{"compound": "Sn4InPd3Ba2", "space_group": "P-4m2, no. 115", "method": "r²SCAN", "Ba-5d N(E_F) per eV per Ba atom": 0.42, "Pd-4d N(E_F) per eV per Pd atom": 0.24, "In-5s N(E_F) per eV per In atom": 0.043, "In-5p N(E_F) per eV per In atom": 0.19, "Sn-5s N(E_F) per eV per Sn atom": 0.056, "Sn-5p N(E_F) per eV per Sn atom": 0.48}
{"compound": "AlTi4SiN2", "space_group": "Amm2, no. 38", "method": "r²SCAN", "remark": "the magnetic order is undecided", "site magnetic moment (max.) [μB]": 0.17, "μ_0M [T]": 0.00, "absolute value of the spin polarization at E_F [%]": 0.00, "energy change from FM to the most stable non-FM ordering [meV per magnetic atom]": -1}
{"compound": "CuTi6Sb2", "space_group": "P-62m, no. 189", "system": "121Sb Mössbauer spectrum", "method": "r²SCAN", "isomer shift at Sb nuclei (InSb standard) [mm/s]": 2.13, "Mössbauer quadrupole coupling of antimony [mm/s]": -2.77, "electric field gradient V_zz at Sb [×10²¹ V/m²]": 6.32, "quadrupole asymmetry parameter for antimony": 0.00}
{"compound": "Ir3La2Si5", "space_group": "Ibam, no. 72", "method": "r²SCAN", "number of 3p electrons per silicon atom in filled states": 2.7, "centre of gravity of the occupied Si 3p states with respect to the Fermi energy [eV]": -4.06}